First-principles data

Crystal  Symmetry  Method  Result
intermetallic Li2AgSn  F-43m  anisotropic Eliashberg theory in PBEsol  superconducting transition temperature from anisotropic Eliashberg theory 0.0 K
TiAgNiAl  P4mm  MACE-MPA-0 (machine-learned potential)  Hill shear modulus 49.38 GPa; modulus of elasticity (Hill average) 130.6 GPa; stiffness matrix element C11 156.2 GPa; stiffness matrix element C12 94.35 GPa; stiffness matrix element C13 106.6 GPa; stiffness matrix element C33 188.5 GPa